Ba3Bi2ScO9 (P-3m1) by r2SCAN → shear modulus μ 79.6 GPa, Young's modulus E 198 GPa, Poisson ratio 0.25, density ρ 7.33 g/cc, bulk modulus 131 GPa, universal anisotropy index A^U 0.05
TiV5C4 (C2/m) by r2SCAN → shear modulus μ 114 GPa, Young's modulus E 293 GPa